Computed values

Task: estimate the HSE06 hybrid DFT result for CuC10N3H9Cl2 in C2, monoclinic.
Answer: calculated VBM–CBM gap 2.35 eV

Task: estimate the r2SCAN meta-GGA result for metascolecite (CaAl2Si3O10·2H2O).
Answer: shear modulus 31.5 GPa, elastic modulus 79.4 GPa, Poisson's ratio 0.26, density 2.24 g/cc, bulk modulus B 53.9 GPa and universal elastic anisotropy index 0.58

Q: What does r2SCAN meta-GGA give for Sr2InZrS5 in Cmc2_1, orthorhombic?
A: The magnetic moment is 0.00 μ_B/atom.

Task: estimate the r2SCAN+U result for Ni2Fe3W(PO4)6 in R3.
Answer: electron effective mass 18.00 mₑ

Q: What does r2SCAN+rVV10 with HSE06 band edges give for P-4m2 Ga2AsP(100) [zincblende (110)] on F-43m GaP(110)?
A: The valence band lineup (Ga2AsP measured from GaP) is 0.375 eV and the conduction band lineup (Ga2AsP measured from GaP) is -0.0780 eV.

Q: What does HSE06 hybrid DFT give for a (11-20) slab of MgCdTeSe in R3m, rhombohedral (MgCdTeSe termination above MgCdTeSe, from the bulk band edges)?
A: The VBM depth below vacuum is 5.67 eV.

Task: estimate the r2SCAN+rVV10 with HSE06 band edges result for a CZTS(100)/barium oxide (100) heterostructure.
Answer: valence band lineup (Cu2ZnSnS4 measured from BaO) 0.43 eV and conduction band lineup (Cu2ZnSnS4 measured from BaO) -1.47 eV

Task: estimate the r2SCAN meta-GGA result for BaPt4P6 in R-3.
Answer: magnetic moment 0.00 μ_B/atom

Task: estimate the r2SCAN+rVV10 result for P21/c Mg3P2O8(011) on Pca21 ZrO2(210).
Answer: ideal work of separation 1.22 J/m2, shortest nearest-neighbour distance across the interface 1.90 angstrom and interface dipole potential step ΔV 0.00938 eV

Q: What does r2SCAN meta-GGA give for Ta4GaC3 in P6_3/mmc, hexagonal?
A: The plasma frequency ω_p is 4.0 eV, the rms Fermi velocity is 0.52 ×10⁶ m/s, the logarithmic moment ω_ln of the Eliashberg function is 23 meV, the coupling-weighted RMS phonon energy is 40 meV, the electron-phonon coupling constant λ times mean square phonon energy is 740 meV² and the energy below which phonons contribute 50% of the EPC constant λ is 18 meV.

Q: What does SG4 give for LuScInF7 in Amm2, orthorhombic?
A: The hole eff. mass (directional harmonic avg.) is 3.404 mₑ.

Task: estimate the r2SCAN+U result for K3Ce(PO4)2 in P2_1/m, monoclinic.
Answer: μ_0M_s 0.057 T

Task: estimate the r2SCAN meta-GGA result for Y3Mg3Pd2Zn in P-62m.
Answer: plasma energy ħω_p 3.94 eV, Fermi velocity v_F (rms) 4.21 ×10⁵ m/s, ρ_0λ product 14.5 ×10⁻¹⁶ Ω m², lowest free-carrier plasma energy 2.89 eV, ω_p,max 5.47 eV and ρ_0λ along the best axis 7.82 ×10⁻¹⁶ Ω m²

Q: What does r2SCAN meta-GGA give for K2AgTlI4 in P2/m, monoclinic?
A: The lowest zone-centre optic mode frequency (negative when imaginary) is -32.20 cm⁻¹, the average electronic part of the relative permittivity is 3.789 and the direction-averaged n(0) is 1.947.

Task: estimate the r2SCAN meta-GGA result for Ta3WMn4 in Pmmm.
Answer: optical absorption per unit volume of a small spherical particle in water between 400 and 700 nm 7.0 μm²/μm³ and optical absorption per unit volume of a small spherical particle in water between 700 and 1350 nm 2.4 μm²/μm³

Task: estimate the HSE06 hybrid DFT result for interstitial Zn diffusion in HfSiO4 in I4_1/amd, tetragonal (zircon-type, q = 0).
Answer: migration barrier along [0 0 1] 0.69 eV

Q: What does HSE06+SOC give for In0.4375Ga0.5625As0.1875P0.8125/In0.125Al0.875As0.125P0.875, pseudomorphic on GaAs(001)?
A: The conduction band lineup (In0.125Al0.875As0.125P0.875 measured from In0.4375Ga0.5625As0.1875P0.8125) is -0.234 eV, the valence band lineup (In0.4375Ga0.5625As0.1875P0.8125 measured from In0.125Al0.875As0.125P0.875) is 0.427 eV, the calculated band gap of In0.4375Ga0.5625As0.1875P0.8125 is 1.74 eV and the calculated band gap of In0.125Al0.875As0.125P0.875 is 1.93 eV.

Task: estimate the HSE06 hybrid DFT result for MgZnS2 in Pna2_1, orthorhombic.
Answer: calculated VBM–CBM gap 3.97 eV

Q: What does r2SCAN+rVV10 shifted to the HSE06 gap give for TlLaSe2 in R-3m, rhombohedral?
A: The refractive index for 589 nm light polarised normal to the c axis is 2.96 and the refractive index along the c axis at 589 nm is 2.97.

Task: estimate the PET-OMat-S (machine-learned potential) result for Mg2Cu3S4Te in R3m.
Answer: lowest zone-centre optic mode frequency (negative when imaginary) 20.87 cm⁻¹

Task: estimate the r2SCAN meta-GGA result for Co3ZnAl2 in P4/mmm, tetragonal.
Answer: shear modulus 117 GPa, elastic modulus 278 GPa, Poisson's ratio 0.19, density 7.19 g/cc, bulk modulus B 147 GPa and universal elastic anisotropy index 0.68

Q: What does r2SCAN meta-GGA give for CuIn4SnS8 in R3m?
A: The Re ε_r at 633 nm wavelength is 7.4 and the imaginary relative permittivity (2nk) at 633 nm is 2.2.

Task: estimate the r2SCAN meta-GGA result for Y2CF2 in P-3m1 (at 600 K).
Answer: 100 × F_cubic/F_harmonic at classical thermal displacements 22, four-phonon scattering as a percentage of all scattering of heat-carrying phonons 13 and percentage of lattice thermal conductivity from wave-like tunnelling 10

Q: What does r2SCAN meta-GGA give for Sc2MgRh3 in P-3m1, trigonal?
A: The main component V_zz of the EFG tensor at Mg is -0.03 ×10²¹ V/m².

Q: What does r2SCAN+rVV10 give for Ba2AuUS5 in Cmc2_1, orthorhombic?
A: The magnetic moment on the uranium atom is 1.48 μ_B.

Task: estimate the DFT (PBEsol) result for In4GaP5 in R3m, rhombohedral.
Answer: hole eff. mass (directional harmonic avg.) 0.131 mₑ, polycrystalline shear modulus in the Voigt-Reuss-Hill approximation 34.54 GPa, E_Hill 88.81 GPa, single-crystal elastic constant C11 120.4 GPa and single-crystal elastic constant C12 45.09 GPa

Task: estimate the r2SCAN+rVV10 result for BiSn4Te3 in I4/mmm.
Answer: optical absorption per unit volume of a small spherical particle in water between 400 and 700 nm 7.8 μm²/μm³ and optical absorption per unit volume of a small spherical particle in water between 700 and 1350 nm 2.2 μm²/μm³

Q: What does r2SCAN meta-GGA give for CrNi2Pd in P4/mmm, tetragonal?
A: The density of states at the Fermi energy is 0.79 per eV per atom.

Q: What does r2SCAN+rVV10 give for lead selenide (110) with a zinc tin antimonide (110) overlayer?
A: The ideal work of separation is 0.88 J/m2 and the shortest nearest-neighbour distance across the interface is 2.54 angstrom.

Task: estimate the r2SCAN meta-GGA result for AgPdPtO4 in Imma, orthorhombic.
Answer: energy separation to the next valence band of the same spin 0.00 eV

Task: estimate the r2SCAN meta-GGA result for Ti2Cr3Co in R-3m, rhombohedral.
Answer: magnetic moment on the titanium atom -0.27 μ_B and magnetic moment on the cobalt atom 1.13 μ_B

Q: What does r2SCAN+U give for VOF in Pnma, orthorhombic?
A: The mean net atomic charge of V from Bader analysis is 2.00 e, the mean net atomic charge of O from Bader analysis is -1.22 e and the mean net atomic charge of F from Bader analysis is -0.78 e.